Calculated properties

Formula	Space group	Case	Theory	Result
monoclinic Ti₄Pb₂O₉F₂	C2/m	ε_biax = +2% in the (010) plane	DFT (r2SCAN)	longest O bond length in the first coordination shell 2.116 Å; ε_⊥ (normal to the (010) plane) -1.416 %
Pb3MoO6	C2/m	-3% biaxial strain in the (001) plane	hybrid DFT (HSE06)	longest O bond length in the first coordination shell 1.943 Å; ε_⊥ (normal to the (001) plane) 3.420 %